Within r²SCAN, NbZn4 (Imma) is found to have a hull distance of 69 meV/atom, a cohesion energy of 2.56 eV atom⁻¹, a DOS at the Fermi level of 0.40 per eV per atom, an unrenormalised electronic heat capacity coefficient of 4.70 mJ/(mol K²) and a ρ of 7.95 g/cm3.
Within r²SCAN, IrTiCa (P4/nmm) is found to have a hull distance of 24 meV/atom, a cohesion energy of 5.27 eV atom⁻¹, a DOS at the Fermi level of 1.25 per eV per atom, an unrenormalised electronic heat capacity coefficient of 8.82 mJ/(mol K²), a ρ of 7.01 g/cm3 and a ΔHf (incl. SOC) of -0.640 eV atom⁻¹.
Within r²SCAN, Mo2VTa (P4/mmm) is found to have a hull distance of 41 meV/atom, a cohesion energy of 6.11 eV atom⁻¹, a DOS at the Fermi level of 0.62 per eV per atom, an unrenormalised electronic heat capacity coefficient of 5.88 mJ/(mol K²), a ρ of 11.35 g/cm3 and a ΔHf (incl. SOC) of -0.136 eV atom⁻¹.
VSnO2 (C2/m) was studied in r²SCAN+U, where its hull distance equals 111 meV/atom, its DOS at the Fermi level equals 0.11 per eV per atom, its unrenormalised electronic heat capacity coefficient equals 1.04 mJ/(mol K²), its ρ equals 6.14 g/cm3 and its ΔHf (incl. SOC) equals -1.827 eV atom⁻¹.
ZnAu2Sc (Fm-3m) was studied in r²SCAN, where its hull distance equals 30 meV/atom, its cohesion energy equals 3.73 eV atom⁻¹, its DOS at the Fermi level equals 0.45 per eV per atom, its unrenormalised electronic heat capacity coefficient equals 4.28 mJ/(mol K²), its ρ equals 12.05 g/cm3 and its ΔHf (incl. SOC) equals -0.658 eV atom⁻¹.
Ca3Sn2N2 (I4/mmm) was studied in r²SCAN, where its hull distance equals 1 meV/atom, its cohesion energy equals 4.00 eV atom⁻¹, its DOS at the Fermi level equals 0.28 per eV per atom, its unrenormalised electronic heat capacity coefficient equals 4.55 mJ/(mol K²), its ρ equals 4.57 g/cm3 and its ΔHf (incl. SOC) equals -0.805 eV atom⁻¹.
RhZrHf (P4/mmm) was studied in r²SCAN, where its hull distance equals 15 meV/atom, its cohesion energy equals 6.45 eV atom⁻¹, its DOS at the Fermi level equals 0.69 per eV per atom, its unrenormalised electronic heat capacity coefficient equals 4.89 mJ/(mol K²), its ρ equals 10.9 g/cm3 and its ΔHf (incl. SOC) equals -0.622 eV atom⁻¹.
Within r²SCAN, AlAg2 (Pnma) is found to have a hull distance of 20 meV/atom, a cohesion energy of 3.15 eV atom⁻¹, a DOS at the Fermi level of 0.25 per eV per atom, an unrenormalised electronic heat capacity coefficient of 1.77 mJ/(mol K²) and a ρ of 8.17 g/cm3. In the lab, AlAg2 (Mg type (hP2), P63/mmc) shows a density of 8.12 g/cm³.
Within r²SCAN, Pt2IrTi (P4/mmm) is found to have a hull distance of 18 meV/atom, a cohesion energy of 6.65 eV atom⁻¹, a DOS at the Fermi level of 0.58 per eV per atom, an unrenormalised electronic heat capacity coefficient of 5.48 mJ/(mol K²), a ρ of 17.76 g/cm3 and a ΔHf (incl. SOC) of -0.847 eV atom⁻¹.
Ir4Pu3P4 (Immm) was studied in r²SCAN, where its hull distance equals 0.0 meV/atom, its cohesion energy equals 5.82 eV atom⁻¹, its DOS at the Fermi level equals 0.54 per eV per atom, its unrenormalised electronic heat capacity coefficient equals 14.0 mJ/(mol K²), its ρ equals 13.97 g/cm3 and its ΔHf (incl. SOC) equals -1.097 eV atom⁻¹.
Bi2La4PS (Imma) was studied in r²SCAN+rVV10, where its hull distance equals 63 meV/atom, its cohesion energy equals 5.27 eV atom⁻¹, its DOS at the Fermi level equals 0.36 per eV per atom, its unrenormalised electronic heat capacity coefficient equals 6.80 mJ/(mol K²), its ρ equals 6.92 g/cm3 and its ΔHf (incl. SOC) equals -1.686 eV atom⁻¹.
La2MgAg3Al4 (P-4m2) was studied in r²SCAN, where its hull distance equals 58 meV/atom, its cohesion energy equals 3.61 eV atom⁻¹, its DOS at the Fermi level equals 0.51 per eV per atom, its unrenormalised electronic heat capacity coefficient equals 12.1 mJ/(mol K²) and its ρ equals 5.56 g/cm3.